Calculated properties

According to r²SCAN, La5Si3N9 (Cmce) (remark: has imaginary modes; without LO-TO splitting) has a top optical phonon of 1095 cm⁻¹.

At the LC-ωPBE level, chalcopyrite CuAlSe2 (No. 122) (remark: without LO-TO splitting) shows a top optical phonon of 394 cm⁻¹.

At the r2SCAN+U+rVV10 level, CsTiI3 (C2/c) (remark: without LO-TO splitting) shows a top optical phonon of 206 cm⁻¹.

According to r2SCAN+U, AgCoF3 (No. 167) (remark: without LO-TO splitting) has a top optical phonon of 502 cm⁻¹.

According to GGA-PBEsol, ZnIn3PTe4 (No. 1) (remark: without LO-TO splitting) has a top optical phonon of 319 cm⁻¹.

At the r²SCAN level, AgMg2BO4 (No. 121) (remark: without LO-TO splitting) shows a top optical phonon of 856 cm⁻¹.

At the PET-OMat-S (machine-learned potential) level, WCrOs (Imma) (remark: without LO-TO splitting) shows a top optical phonon of 323 cm⁻¹.

According to rVV10, ordered Hf0.25Zr0.75Cl2 (No. 160) (remark: without LO-TO splitting) has a top optical phonon of 324 cm⁻¹.